{"formula": "CaNiO3", "sg": "P63mc", "xc": "r2SCAN", "cell volume (10 atoms) [Å³]": 112.2}
{"formula": "PdAu2Bi4", "sg": "R-3m", "xc": "r²SCAN+rVV10", "volume of the unit cell (hexagonal axes, Z = 3) [Å³]": 538.9}
{"formula": "Mn3PdPt2Ni6", "sg": "C2/m", "xc": "SOGGA", "unit-cell volume [Å³]": 286.7, "number of formula units Z": 2, "volume per atom [Å³]": 11.95}
{"formula": "Ba4TaN4", "sg": "C2/c", "xc": "r2SCAN", "unit cell volume (36 atoms) [Å³]": 815.0}
{"formula": "MgZn2-type ZrRe2", "xc": "r2SCAN", "unit-cell volume (12 atoms) [Å³]": 208.3}
{"formula": "rhombohedral BiFeO3", "xc": "HSE06", "unit-cell volume (hexagonal axes) [Å³]": 376.5, "number of formula units Z": 6}
{"formula": "BaCaMg2Bi4", "sg": "Imma", "xc": "r2SCAN", "conventional cell volume [Å³]": 1044, "number of formula units Z": 4}
{"formula": "ε-FeSi", "sg": "P213", "xc": "PBEsol", "conventional cell volume [Å³]": 85.38, "number of atoms in the cell": 8, "volume per atom [Å³]": 10.67}